Pt5 Sc1 in C2/m by DFT-r2SCAN -> ρλ product along the least favorable axis 17.0 ×10⁻¹⁶ Ω m²
Al5 Pd3 Sr1 in Cmcm by DFT-r2SCAN -> ρλ product along the least favorable axis 35.8 ×10⁻¹⁶ Ω m²
Cu1 Mg3 Rh2 in Cmmm by DFT-r2SCAN -> ρλ product along the least favorable axis 25.6 ×10⁻¹⁶ Ω m²
ZrNiSi in P21/m by DFT-r2SCAN -> ρλ product along the least favorable axis 80.0 ×10⁻¹⁶ Ω m²